Simulation summary

Formula & Symmetry & Functional & Result \\
\hline
Pr₃RuO₇ & Amm2, No. 38 & DFT-r2SCAN & elastic constant (C11) 247 GPa; elastic constant (C12) 122 GPa; elastic constant (C13) 64.2 GPa; elastic constant (C22) 275 GPa; elastic constant (C23) 102 GPa; elastic constant (C33) 96.3 GPa \\
CaCoTe₂O₈ & Cmmm, No. 65 & r2SCAN+U & elastic constant (C44) 40.3 GPa; elastic constant (C55) 111 GPa; elastic constant (C66) 16.7 GPa \\
Mg₂VPd₉ & P4/mmm, No. 123 & DFT-r2SCAN & elastic constant (C11) 194 GPa; elastic constant (C12) 140 GPa; elastic constant (C13) 134 GPa; elastic constant (C33) 192 GPa; elastic constant (C44) 81.7 GPa; elastic constant (C66) 88.1 GPa \\
Sr₁₃Ir₂ & P1̄, No. 2 & DFT-r2SCAN & elastic constant (C45) 0.9 GPa; elastic constant (C46) -1.2 GPa; elastic constant (C56) 0.9 GPa \\
La₅AuS₄ & C2/m, No. 12 & r2SCAN+rVV10 & elastic constant (C44) 29.7 GPa; elastic constant (C55) 39.8 GPa; elastic constant (C66) 51.3 GPa; elastic constant (C15) -8.3 GPa; elastic constant (C25) -14.8 GPa; elastic constant (C35) 20.3 GPa \\
Zr₂Ni₃Pt₃ & Pmmm, No. 47 & DFT-r2SCAN & elastic constant (C44) 100 GPa; elastic constant (C55) 110 GPa; elastic constant (C66) 122 GPa \\
MgZrCuAu & F4̄3m, No. 216 & DFT-r2SCAN & elastic constant (C11) 153 GPa; elastic constant (C12) 102 GPa; elastic constant (C44) 63.1 GPa \\
BaMg₂MnSe₄ & Cmcm, No. 63 & r2SCAN+rVV10 & elastic constant (C44) 6.7 GPa; elastic constant (C55) 31.0 GPa; elastic constant (C66) 32.4 GPa \\
Mn2FeB2 & P4/mbm & DFT-r2SCAN & elastic constant (C11) 414 GPa; elastic constant (C12) 95.6 GPa; elastic constant (C13) 150 GPa; elastic constant (C33) 362 GPa; elastic constant (C44) 207 GPa; elastic constant (C66) 163 GPa \\
BaGa2SiS6 & P1 & DFT-r2SCAN & elastic constant (C24) 2.2 GPa; elastic constant (C25) 1.9 GPa; elastic constant (C26) -7.5 GPa; elastic constant (C34) -2.7 GPa; elastic constant (C35) 6.6 GPa; elastic constant (C36) 2.3 GPa \\
L21 YAu₂In & - & DFT-r2SCAN & elastic constant (C11) 119 GPa; elastic constant (C12) 92.8 GPa; elastic constant (C44) 32.6 GPa \\
CrV₃Se₆ & P1̄, No. 2 & DFT-r2SCAN & elastic constant (C24) -2.8 GPa; elastic constant (C25) -3.3 GPa; elastic constant (C26) -0.6 GPa; elastic constant (C34) -5.3 GPa; elastic constant (C35) -0.5 GPa; elastic constant (C36) 0.2 GPa \\